HSE run on CuAsSe in Pnma finished: conventional cell volume = 261.1 Å³, number of atoms in the cell = 12
r²SCAN run on LiAgPu2Se4 in P2/m finished: conventional cell volume (8 atoms) = 197.6 Å³, volume per atom = 24.70 Å³
r²SCAN run on Zr2ZnGa3Al2 in I4mm finished: conventional cell volume = 272.2 Å³, number of atoms in the cell = 16
SG4 run on AlGaSSe2 in P1 finished: conventional cell volume = 538.3 Å³, number of atoms in the cell = 20
r2SCAN+U run on CoPuO4 in Cmmm finished: conventional cell volume = 145.6 Å³, number of formula units Z = 2
DFT-LDA run on ZrTiS4 in P-3m1 finished: conventional cell volume = 115.2 Å³, number of formula units Z = 1
r2SCAN+rVV10 run on YNiSiN in P4/nmm finished: conventional cell volume (8 atoms) = 107.5 Å³, volume per atom = 13.43 Å³
r2SCAN+rVV10 run on BiAuS2 in P21/m finished: conventional cell volume = 225.8 Å³, number of formula units Z = 2
r2SCAN+U run on CeCu3Ir4O12 in Im-3 finished: conventional cell volume (Z = 2) = 423.6 Å³, volume per atom = 10.59 Å³
r²SCAN run on NiPdSi2 in P21 finished: conventional cell volume = 101.7 Å³, number of atoms in the cell = 8
r²SCAN run on Zr6CoNi in I4/mmm finished: conventional cell volume = 315.4 Å³, number of atoms in the cell = 16
r²SCAN run on BaRhSn in P2_13 finished: conventional cell volume (12 atoms) = 359.5 Å³
r²SCAN run on Na4MoO4 in C2/m finished: conventional cell volume = 531.7 Å³, number of formula units Z = 4
HSE run on NbZnCd2In3 in C2/m finished: conventional cell volume (14 atoms) = 308.3 Å³
GGA-PBE run on GeSiO4 in Pmn21 finished: conventional cell volume (12 atoms) = 106.6 Å³
r²SCAN run on LiFeP in P4/nmm finished: conventional cell volume (6 atoms) = 84.06 Å³